{"formula": "CuYTeS", "sg": "P2_1/c, no. 14", "xc": "r2SCAN+rVV10", "net magnetic moment [μB per formula unit]": 0.00}
{"formula": "Pd5P", "sg": "C2/m, no. 12", "xc": "r2SCAN meta-GGA", "total magnetic moment per formula unit [μB]": 0.00}
{"formula": "Al3SiCN3", "sg": "Pmn21", "xc": "r2SCAN meta-GGA", "net magnetic moment [μB per formula unit]": 0.00}
{"formula": "KTeO3", "sg": "Fm-3m", "xc": "r2SCAN+rVV10", "magnetic moment per formula unit [μB]": 0.00}
{"formula": "Sr4Mg", "sg": "I4/mmm", "xc": "r2SCAN meta-GGA", "net moment [μB/formula unit]": 0.41}
{"formula": "Bi2GaY5", "sg": "Pbam, no. 55", "xc": "r2SCAN+rVV10", "magnetic moment [μB/formula unit]": 3.02}
{"formula": "BiSbTe2Se", "sg": "R3m", "xc": "r2SCAN+rVV10", "total spin moment [μB per formula unit]": 0.00}
{"formula": "α-barium aluminum pentafluoride", "xc": "r2SCAN meta-GGA", "magnetic moment [μB/formula unit]": 0.00}
{"formula": "Tl3NpF7", "sg": "Cm", "xc": "r2SCAN meta-GGA", "total magnetic moment [μB/formula unit]": 0.00}
{"formula": "IrSrO3", "sg": "P6_322, no. 182", "xc": "r2SCAN meta-GGA", "remark": "the magnetic order is undecided", "magnetic moment per formula unit [μB]": 0.00}
{"formula": "FePSe", "sg": "P2_1/c, no. 14", "xc": "r2SCAN meta-GGA", "magnetic moment [μB/formula unit]": 0.00}
{"formula": "hexagonal CsVCl3", "sg": "P63/mmc", "xc": "EV93", "remark": "not the ground state", "net moment m per formula unit [Bohr magnetons]": 3.00}
{"formula": "K2LiMnH6", "sg": "P-3m1", "xc": "DFT-LDA", "net moment [μB/formula unit]": 2.0}
{"formula": "SrRuPb2O6", "sg": "R-3", "xc": "BLYP", "remark": "another spin order may be lower", "total magnetic moment [μB per formula unit]": 1.91}
{"formula": "FeMn3Si4", "sg": "R3, no. 146", "xc": "r2SCAN meta-GGA", "net magnetic moment [μB/formula unit]": 7.23}
{"formula": "GaFeS3", "sg": "Cmc2_1, no. 36", "xc": "r2SCAN+rVV10", "total magnetic moment [μB per formula unit]": 0.00}
{"formula": "BiIn2La", "sg": "P4/mmm, no. 123", "xc": "r2SCAN meta-GGA", "magnetic moment per formula unit [μB]": 0.00}
{"formula": "Hf6Te2S", "sg": "P-3m1", "xc": "r2SCAN meta-GGA", "net moment [μB/formula unit]": 0.00}
{"formula": "Zr2BCl2", "sg": "P-3m1, no. 164", "xc": "r2SCAN+rVV10", "magnetic moment per formula unit [μB]": 0.00}
{"formula": "Ni4FeLu", "sg": "P-6m2, no. 187", "xc": "r2SCAN meta-GGA", "total spin moment [μB per formula unit]": 4.44}
{"formula": "RhTa3Ge2C", "sg": "Fd-3m, no. 227", "xc": "GGA-PBEsol", "net moment per formula unit [μB]": 0.00}
{"formula": "BeSiN2 (beryllium silicon nitride)", "sg": "Pca2_1, no. 29", "xc": "HSE06 hybrid DFT", "total spin moment [μB/formula unit]": 0.00}
{"formula": "BeRhCoTi", "sg": "F-43m, no. 216", "xc": "r2SCAN meta-GGA", "net magnetic moment [μB per formula unit]": 0.00}
{"formula": "Co8Fe", "sg": "I4/mmm, no. 139", "xc": "r2SCAN meta-GGA", "total spin moment [μB/formula unit]": 17.01}
{"formula": "In3AsS2", "sg": "Pmma, no. 51", "xc": "r2SCAN meta-GGA", "total spin moment [μB/formula unit]": 0.00}
{"formula": "Al2Ba6O9", "sg": "I4/m, no. 87", "xc": "r2SCAN+rVV10", "magnetic moment [μB/formula unit]": 0.00}
{"formula": "Fe2YSiC", "sg": "Cmcm, no. 63", "xc": "r2SCAN meta-GGA", "net magnetic moment [μB/formula unit]": 0.00}
{"formula": "Be3P2 (triberyllium diphosphide)", "sg": "I-42d, no. 122", "xc": "BEEF-vdW", "net magnetic moment [μB/formula unit]": 0.00}
{"formula": "NaCoO2", "sg": "P4/nmm", "xc": "r2SCAN+SOC", "remark": "not the ground state", "net magnetic moment [μB/formula unit]": 4.00}
{"formula": "OsCs2O2F4", "sg": "I4/mmm, no. 139", "xc": "r2SCAN+rVV10", "net moment per formula unit [μB]": 0.00}
{"formula": "Na2PdP2O7", "sg": "C2/c", "xc": "r2SCAN+rVV10", "total magnetic moment [μB/formula unit]": 0.00}
{"formula": "PdCa2KH5", "sg": "I4/mcm, no. 140", "xc": "r2SCAN meta-GGA", "total magnetic moment per formula unit [μB]": 0.00}